{"formula": "rhombohedral As2Fr4Zn", "sg": "R-3m", "xc": "r2SCAN+rVV10", "quadrupole coupling size (As) [MHz]": 39.7, "highest NQR line (As) [MHz]": 19.9}